Computed values

At the r2SCAN+rVV10 level, RuTa3S8 (Imm2) shows a d ln μ/d ln V of the magnetic moment μ of 1.74.
At the r²SCAN level, Nb3Mn (Immm) shows a d ln μ/d ln V of the magnetic moment μ of 2.29 and a bulk modulus B of 125 GPa.